At the PET-OMAD-S (machine-learned potential) level, orthorhombic platinum monogermanide shows a unit cell volume (Z = 4) of 129.1 Å³.